DFT results

SCAN+rVV10 run on Sr2Ta2O7 (space group C2/m), Cl substituting for O (3-fold site), 1 in 21 finished: net μ_spin per cell = 1.001 Bohr magnetons
HSE06 run on MnCsTe2 (space group P-1), neutral Li at an interstitial site (Li_i), 32-atom cell (remark: doubtful) finished: net μ_spin per cell = 0.000 Bohr magnetons, largest on-site spin moment = 4.314 Bohr magnetons
r2SCAN+D3(BJ)-ATM run on LiV3O8 (space group P21/m), neutral O vacancy (site 5 of 8), 48-atom cell finished: net μ_spin per cell = 2 Bohr magnetons, largest on-site spin moment = 0.366 Bohr magnetons
r²SCAN run on ordered InP0.5As0.5 (space group Pmm2), neutral In vacancy (V_In) (site 3 of 5), 32-atom cell (remark: doubtful: two programs disagree under PBEsol) finished: net μ_spin per cell = 0.978 Bohr magnetons
LAK run on YGe2NbO8 (space group I-4m2), Sb replacing Ge (Sb_Ge) (site 1 of 2), 1 in 6 (remark: doubtful: the moment doesn't fit the electron count, so bands are partly filled on this k-mesh) finished: net μ_spin per cell = 0.778 Bohr magnetons, largest on-site spin moment = 0.164 Bohr magnetons
LDA run on chalcopyrite zinc germanium arsenide, Cr replacing Ge (Cr_Ge), 1 in 8 finished: net μ_spin per cell = 2 Bohr magnetons, largest on-site spin moment = 2.372 Bohr magnetons
GGA-PBEsol run on GeCu2O4 (space group Fddd), vanadium replacing Cu, 1 in 8 (remark: doubtful: the moment doesn't fit the electron count, so bands are partly filled on this k-mesh) finished: net μ_spin per cell = 0.955 Bohr magnetons, largest on-site spin moment = 1.061 Bohr magnetons
AM05 run on Rb2GeAs2 (space group Ibam), neutral Rb vacancy (V_Rb), 30-atom cell (remark: doubtful) finished: net μ_spin per cell = 0.217 Bohr magnetons, largest on-site spin moment = 0.019 Bohr magnetons
LDA run on InHS (space group P-1), Sb replacing S (Sb_S), 1 in 8 finished: net μ_spin per cell = 0.966 Bohr magnetons, largest on-site spin moment = 0.300 Bohr magnetons
HSE06 run on NpN (space group Fm-3m), Ti substituting for Np, 1 in 16 finished: net μ_spin per cell = 50.52 Bohr magnetons, largest on-site spin moment = 2.882 Bohr magnetons
PBEsol+D3 run on La2SrO4 (space group Fd-3m), P replacing O (P_O), 1 in 16 finished: net μ_spin per cell = 1 Bohr magnetons, largest on-site spin moment = 0.744 Bohr magnetons
LDA run on MnGe2Cl6 (space group C2/m), neutral Cl vacancy (V_Cl) (1-fold site), 27-atom cell finished: net μ_spin per cell = 14.04 Bohr magnetons, largest on-site spin moment = 4.395 Bohr magnetons
r2SCAN+D3(BJ)-ATM run on CsClF6 (space group R-3), neutral H at an interstitial site (H_i), 24-atom cell finished: net μ_spin per cell = 1 Bohr magnetons, largest on-site spin moment = 0.449 Bohr magnetons
HSE06 run on YSc4InN6 (space group Pm), C substituting for N (next to 1 In, 3 Sc and 2 Y), 1 in 12 (remark: doubtful) finished: net μ_spin per cell = 0.000 Bohr magnetons, largest on-site spin moment = 0.000 Bohr magnetons
r2SCAN+rVV10 run on LiH2OCl (space group Pmma), Se substituting for Cl, 1 in 8 finished: net μ_spin per cell = 1 Bohr magnetons, largest on-site spin moment = 0.460 Bohr magnetons
r2SCAN+rVV10 run on InSiTe3 (space group P-31m), Re replacing Si (Re_Si), 16.7% Re finished: net μ_spin per cell = 1 Bohr magnetons, largest on-site spin moment = 0.526 Bohr magnetons
rVV10 run on MnV2Br6 (space group C2/m), neutral Br vacancy (Vac_Br) (next to 1 Mn and 2 V), 27-atom cell (remark: not the ground state; doubtful: the moment doesn't fit the electron count, so bands are partly filled on this k-mesh) finished: net μ_spin per cell = 33.61 Bohr magnetons, largest on-site spin moment = 4.500 Bohr magnetons
MS-PBEl run on ordered Ga0.6Al0.4P0.4As0.6 (space group Cm), neutral Al-on-As antisite defect (Al_As) (next to 3 Al and 1 Ga), 30-atom cell finished: net μ_spin per cell = 2 Bohr magnetons, largest on-site spin moment = 0.159 Bohr magnetons
MS-PBEl run on InGaS3 (space group P61), Nb substituting for In, 1 in 6 finished: net μ_spin per cell = 2 Bohr magnetons, largest on-site spin moment = 1.320 Bohr magnetons
LDA run on LiCrP2O7 (lithium chromium pyrophosphate) (space group P21), N replacing O (N_O) (site 1 of 7), 1 in 28 finished: net μ_spin per cell = 11 Bohr magnetons, largest on-site spin moment = 2.777 Bohr magnetons
BLYP run on CuAsO4 (space group C2/c), N replacing O (N_O) (site 2 of 2), 12.5% N finished: net μ_spin per cell = 1 Bohr magnetons, largest on-site spin moment = 0.615 Bohr magnetons
WC run on Zn5Mg2O7 (space group C2/m), Ag replacing Zn (Ag_Zn) (site 1 of 3), 1 in 15 finished: net μ_spin per cell = 1 Bohr magnetons, largest on-site spin moment = 0.366 Bohr magnetons
rVV10 run on CdCa2I6 (space group C2/m), neutral Ca vacancy (V_Ca), 27-atom cell finished: net μ_spin per cell = 2 Bohr magnetons, largest on-site spin moment = 0.310 Bohr magnetons
BLYP run on Zr2N2Se (space group P63/mmc), Ge replacing N (Ge_N), 1 in 16 (remark: doubtful: the moment doesn't fit the electron count, so bands are partly filled on this k-mesh) finished: net μ_spin per cell = 0.710 Bohr magnetons, largest on-site spin moment = 0.152 Bohr magnetons
r²SCAN run on SnAl2CdO6 (space group R3), neutral Cd-on-Al antisite defect (Cd_Al) (site 1 of 2), 40-atom cell finished: net μ_spin per cell = 1 Bohr magnetons, largest on-site spin moment = 0.126 Bohr magnetons
HLE16 run on Li2O (space group Fm-3m), Si substituting for O, 1 in 16 finished: net μ_spin per cell = 2 Bohr magnetons, largest on-site spin moment = 0.622 Bohr magnetons
r2SCAN+rVV10 run on MnLiKCl6 (space group P312), neutral O at an interstitial site (O_i), 27-atom cell finished: net μ_spin per cell = 11 Bohr magnetons, largest on-site spin moment = 2.983 Bohr magnetons
r²SCAN run on D019 trinickel aluminide, neutral Al-on-Ni antisite defect (Al_Ni), 24-atom cell (remark: doubtful) finished: net μ_spin per cell = 0.825 Bohr magnetons
r²SCAN run on YVO4 (space group I41/amd), Pt substituting for V, 16.7% Pt finished: net μ_spin per cell = 1.001 Bohr magnetons, largest on-site spin moment = 0.452 Bohr magnetons
r²SCAN run on Ti2HgBr4 (space group C2/m), neutral Ti vacancy, 28-atom cell (remark: doubtful: a missing or small moment may come from starting with too little spin, or none) finished: net μ_spin per cell = 0.007 Bohr magnetons, largest on-site spin moment = 0.049 Bohr magnetons
r2SCAN+D4 run on Zn2SiO4 (zinc silicate) (space group I-42d), H replacing O (H_O), 1 in 16 finished: net μ_spin per cell = 1 Bohr magnetons, largest on-site spin moment = 0.077 Bohr magnetons
GGA-PBEsol run on Fe2LaSi (space group R3m), neutral Si vacancy (V_Si), 32-atom cell (remark: doubtful) finished: net μ_spin per cell = 14.37 Bohr magnetons